Calculated properties

Zn2CuLi (No. 71) was studied in PET-OMat-S (machine-learned potential), where its conventional cell volume (8 atoms) equals 105.7 Å³.

SnAg2Te3 (No. 44) was studied in r2SCAN, where its conventional cell volume equals 403.3 Å³, its number of formula units Z equals 2 and its volume per atom equals 33.61 Å³.

ordered In0.5Al0.5As (No. 156) was studied in r2SCAN, where its conventional cell volume equals 102.2 Å³, its number of atoms in the cell equals 4 and its volume per atom equals 25.55 Å³.

Sn2Pb3MgTe6 (No. 12) was studied in r2SCAN, where its conventional cell volume equals 783.7 Å³, its number of formula units Z equals 2 and its volume per atom equals 32.66 Å³.

Within r2SCAN, TaBiBa2O6 (No. 123) is found to have a conventional cell volume (10 atoms) of 158.7 Å³.

Within r2SCAN, Sc2LaS4Br (No. 123) is found to have a conventional cell volume of 236.1 Å³, a number of atoms in the cell of 8 and a volume per atom of 29.51 Å³.

Within PET-OMat-S (machine-learned potential), SrRhIrGe2 (I-4m2) is found to have a conventional cell volume (10 atoms) of 195.4 Å³.

Within MACE-MPA-0 (machine-learned potential), ordered Hf0.5Zr0.5Zn2 (No. 71) is found to have a conventional cell volume of 205.7 Å³, a number of atoms in the cell of 12 and a volume per atom of 17.14 Å³.

Sn2ZnK2Se6 (No. 130) was studied in BEEF-vdW, where its conventional cell volume (Z = 4) equals 1440 Å³.

Within r2SCAN, Al2CrV6 (No. 164) is found to have a conventional cell volume of 122.4 Å³ and a number of formula units Z of 1.

rock-salt InP (No. 225) was studied in r2SCAN, where its conventional cell volume (Z = 4) equals 166.1 Å³.

Within LDA, WTaN2 (No. 187) is found to have a conventional cell volume of 40.69 Å³ and a number of formula units Z of 1.

Within rigid-ion Morse (force field), Zn2SrBaO4 (No. 38) is found to have a conventional cell volume of 235.6 Å³, a number of formula units Z of 2 and a volume per atom of 14.73 Å³.

Within PBE, RuWN (No. 160) is found to have a conventional cell volume (hexagonal axes) of 106.5 Å³ and a number of atoms in the cell of 9.

NaBiZr2O6 (Amm2) was studied in PBE, where its conventional cell volume equals 293.3 Å³ and its number of atoms in the cell equals 20.

Within r2SCAN, monoclinic Mo3Gd2O12 is found to have a conventional cell volume (Z = 4) of 935.0 Å³.

Pb2CrOsO6 (R-3) was studied in r2SCAN, where its conventional cell volume (hexagonal axes) equals 364.2 Å³, its number of atoms in the cell equals 30 and its volume per atom equals 12.14 Å³.

Al5Fe2Ge3 (No. 36) was studied in r2SCAN, where its conventional cell volume equals 603.2 Å³ and its number of formula units Z equals 4.

Al5InSb2As4 (P3m1) was studied in revTPSS, where its conventional cell volume (Z = 1) equals 311.4 Å³.

KSi2O4(OH) (C2/m) was studied in r2SCAN, where its conventional cell volume equals 987.8 Å³, its number of atoms in the cell equals 72 and its volume per atom equals 13.72 Å³.

BaSe2 (C2/c) was studied in MACE-MPA-0+D3(BJ) (machine-learned potential), where its conventional cell volume equals 392.0 Å³ and its number of formula units Z equals 4.

Within rVV10, Sn2ZrS3Se3 (No. 146) is found to have a conventional cell volume (hexagonal axes, 27 atoms) of 690.8 Å³ and a volume per atom of 25.59 Å³.

Within PBE, TiO2(B) (No. 12) is found to have a conventional cell volume (24 atoms) of 292.4 Å³.

Within r2SCAN, Zn3Au4Ag2 (No. 12) is found to have a conventional cell volume of 292.7 Å³ and a number of atoms in the cell of 18.